HfZrO4 in Pc, Ga on Hf's site next to Ta on Hf's site, an ordered alloy; HSE06 (remark: the host may rearrange around Ga_Hf–Ta_Hf(+2)); transition level above valence band (+2/+1) 0.40 eV; transition level below conduction band (+2/+1) 5.18 eV
PbZr31O64 in P-42m; HSE06; computed band gap with spin-orbit coupling 4.27 eV